DFT results

| Formula | Space group | Method | Result |
|---|---|---|---|
| RhPt₃ | Cmmm | r²SCAN | plasma frequency 7.46 eV; root-mean-square Fermi velocity 4.78 ×10⁵ m/s; figure of merit ρ_0λ 4.76 ×10⁻¹⁶ Ω m²; minimum plasma frequency 7.38 eV; Drude plasma energy (maximum over directions) 7.57 eV; ρλ along the most favorable axis 4.51 ×10⁻¹⁶ Ω m² |
| YMgZn₄ | F4̄3m | r²SCAN | plasma frequency 5.10 eV; root-mean-square Fermi velocity 7.36 ×10⁵ m/s; figure of merit ρ_0λ 14.5 ×10⁻¹⁶ Ω m² |
| La₂AuSn | P2₁/m | r²SCAN | plasma frequency 2.10 eV; root-mean-square Fermi velocity 2.48 ×10⁵ m/s; figure of merit ρ_0λ 29.9 ×10⁻¹⁶ Ω m²; minimum plasma frequency 1.78 eV; Drude plasma energy (maximum over directions) 2.45 eV; ρλ along the most favorable axis 23.7 ×10⁻¹⁶ Ω m² |
| Mg3Ag2Zn2Ga4 | P-3m1 | r²SCAN | plasma frequency 6.00 eV; root-mean-square Fermi velocity 9.17 ×10⁵ m/s; figure of merit ρ_0λ 13.2 ×10⁻¹⁶ Ω m²; minimum plasma frequency 5.10 eV; Drude plasma energy (maximum over directions) 6.41 eV; ρλ along the most favorable axis 11.8 ×10⁻¹⁶ Ω m² |
| Bi₃CmRu₄O₁₄ | R3̄m | r²SCAN | plasma frequency 1.58 eV; root-mean-square Fermi velocity 2.19 ×10⁵ m/s; figure of merit ρ_0λ 45.9 ×10⁻¹⁶ Ω m²; minimum plasma frequency 1.53 eV; Drude plasma energy (maximum over directions) 1.69 eV; ρλ along the most favorable axis 41.0 ×10⁻¹⁶ Ω m² |
| AmS₂ | P2₁/c | r²SCAN | plasma frequency 1.12 eV; root-mean-square Fermi velocity 1.09 ×10⁵ m/s; figure of merit ρ_0λ 48.2 ×10⁻¹⁶ Ω m²; minimum plasma frequency 0.92 eV; Drude plasma energy (maximum over directions) 1.22 eV; ρλ along the most favorable axis 42.5 ×10⁻¹⁶ Ω m² |
| Hf4TiZn3 | P4/mmm | r²SCAN | plasma frequency 2.34 eV; root-mean-square Fermi velocity 2.40 ×10⁵ m/s; figure of merit ρ_0λ 24.2 ×10⁻¹⁶ Ω m²; minimum plasma frequency 1.50 eV; Drude plasma energy (maximum over directions) 2.67 eV; ρλ along the most favorable axis 19.1 ×10⁻¹⁶ Ω m² |
| La₂Ni₅Al₅ | Pm | r²SCAN | plasma frequency 2.55 eV; root-mean-square Fermi velocity 2.54 ×10⁵ m/s; figure of merit ρ_0λ 21.2 ×10⁻¹⁶ Ω m²; minimum plasma frequency 1.66 eV; Drude plasma energy (maximum over directions) 3.61 eV; ρλ along the most favorable axis 10.8 ×10⁻¹⁶ Ω m² |
| Ca₃Au₂Ga₇ | R3̄m | r²SCAN | plasma frequency 5.32 eV; root-mean-square Fermi velocity 7.56 ×10⁵ m/s; figure of merit ρ_0λ 14.1 ×10⁻¹⁶ Ω m²; minimum plasma frequency 4.29 eV; Drude plasma energy (maximum over directions) 5.77 eV; ρλ along the most favorable axis 12.1 ×10⁻¹⁶ Ω m² |
| YTaRu₂ | P4/mmm | r²SCAN | plasma frequency 3.40 eV; root-mean-square Fermi velocity 4.39 ×10⁵ m/s; figure of merit ρ_0λ 22.3 ×10⁻¹⁶ Ω m²; minimum plasma frequency 3.30 eV; Drude plasma energy (maximum over directions) 3.45 eV; ρλ along the most favorable axis 22.3 ×10⁻¹⁶ Ω m² |
| Sr₂Mg₂Zn₃ | C2/m | r²SCAN | plasma frequency 4.07 eV; root-mean-square Fermi velocity 6.02 ×10⁵ m/s; figure of merit ρ_0λ 19.0 ×10⁻¹⁶ Ω m²; minimum plasma frequency 3.38 eV; Drude plasma energy (maximum over directions) 4.73 eV; ρλ along the most favorable axis 14.6 ×10⁻¹⁶ Ω m² |
| MgZr2Nb | C2/m | r²SCAN | plasma frequency 4.26 eV; root-mean-square Fermi velocity 4.22 ×10⁵ m/s; figure of merit ρ_0λ 12.2 ×10⁻¹⁶ Ω m²; minimum plasma frequency 3.64 eV; Drude plasma energy (maximum over directions) 4.93 eV; ρλ along the most favorable axis 9.41 ×10⁻¹⁶ Ω m² |
| Ni₂RhIr | I4̄m2 | r²SCAN | plasma frequency 3.92 eV; root-mean-square Fermi velocity 2.52 ×10⁵ m/s; figure of merit ρ_0λ 9.07 ×10⁻¹⁶ Ω m²; minimum plasma frequency 3.14 eV; Drude plasma energy (maximum over directions) 4.25 eV; ρλ along the most favorable axis 7.97 ×10⁻¹⁶ Ω m² |
| CaRh₂As₂ | P4/nmm | r²SCAN | plasma frequency 3.72 eV; root-mean-square Fermi velocity 4.16 ×10⁵ m/s; figure of merit ρ_0λ 16.1 ×10⁻¹⁶ Ω m²; minimum plasma frequency 1.76 eV; Drude plasma energy (maximum over directions) 4.39 eV; ρλ along the most favorable axis 11.7 ×10⁻¹⁶ Ω m² |
| RbCuTiTe₂Se | P2₁/m | r2SCAN+rVV10 | plasma frequency 1.01 eV; root-mean-square Fermi velocity 2.69 ×10⁵ m/s; figure of merit ρ_0λ 148 ×10⁻¹⁶ Ω m²; minimum plasma frequency 0.10 eV; Drude plasma energy (maximum over directions) 1.59 eV; ρλ along the most favorable axis 62.1 ×10⁻¹⁶ Ω m² |
| Hf₃ZrV₈ | P3m1 | r²SCAN | plasma frequency 2.72 eV; root-mean-square Fermi velocity 1.93 ×10⁵ m/s; figure of merit ρ_0λ 14.6 ×10⁻¹⁶ Ω m²; minimum plasma frequency 2.25 eV; Drude plasma energy (maximum over directions) 2.93 eV; ρλ along the most favorable axis 13.2 ×10⁻¹⁶ Ω m² |
| Sr₂MgIn₈ | P4/mmm | r²SCAN | plasma frequency 5.36 eV; root-mean-square Fermi velocity 8.51 ×10⁵ m/s; figure of merit ρ_0λ 15.4 ×10⁻¹⁶ Ω m²; minimum plasma frequency 5.34 eV; Drude plasma energy (maximum over directions) 5.39 eV; ρλ along the most favorable axis 14.5 ×10⁻¹⁶ Ω m² |
| SrMgAu₂ | R3̄m | r²SCAN | plasma frequency 5.58 eV; root-mean-square Fermi velocity 8.39 ×10⁵ m/s; figure of merit ρ_0λ 14.1 ×10⁻¹⁶ Ω m²; minimum plasma frequency 3.86 eV; Drude plasma energy (maximum over directions) 6.26 eV; ρλ along the most favorable axis 11.6 ×10⁻¹⁶ Ω m² |
| LiFeP | P4/nmm | r²SCAN | plasma frequency 1.21 eV; root-mean-square Fermi velocity 2.62 ×10⁵ m/s; figure of merit ρ_0λ 95.6 ×10⁻¹⁶ Ω m²; minimum plasma frequency 1.07 eV; Drude plasma energy (maximum over directions) 1.28 eV; ρλ along the most favorable axis 82.1 ×10⁻¹⁶ Ω m² |
| La2RhGa8 | P4/mmm | r²SCAN | plasma frequency 4.68 eV; root-mean-square Fermi velocity 7.10 ×10⁵ m/s; figure of merit ρ_0λ 16.7 ×10⁻¹⁶ Ω m²; minimum plasma frequency 2.94 eV; Drude plasma energy (maximum over directions) 5.34 eV; ρλ along the most favorable axis 13.0 ×10⁻¹⁶ Ω m² |
| CeRhPb | P6̄2m | r²SCAN | plasma frequency 1.58 eV; root-mean-square Fermi velocity 1.06 ×10⁵ m/s; figure of merit ρ_0λ 28.9 ×10⁻¹⁶ Ω m²; minimum plasma frequency 1.13 eV; Drude plasma energy (maximum over directions) 2.22 eV; ρλ along the most favorable axis 15.4 ×10⁻¹⁶ Ω m² |
| CaLa₂YRu | P4/mmm | r²SCAN | plasma frequency 3.09 eV; root-mean-square Fermi velocity 3.57 ×10⁵ m/s; figure of merit ρ_0λ 20.3 ×10⁻¹⁶ Ω m²; minimum plasma frequency 3.00 eV; Drude plasma energy (maximum over directions) 3.14 eV; ρλ along the most favorable axis 20.0 ×10⁻¹⁶ Ω m² |
| NiPdZn2 | Fm-3m | r²SCAN | plasma frequency 6.58 eV; root-mean-square Fermi velocity 6.35 ×10⁵ m/s; figure of merit ρ_0λ 8.06 ×10⁻¹⁶ Ω m² |
| Ti₂NiIr | Fmmm | r²SCAN | plasma frequency 3.61 eV; root-mean-square Fermi velocity 2.73 ×10⁵ m/s; figure of merit ρ_0λ 11.2 ×10⁻¹⁶ Ω m²; minimum plasma frequency 3.57 eV; Drude plasma energy (maximum over directions) 3.65 eV; ρλ along the most favorable axis 11.1 ×10⁻¹⁶ Ω m² |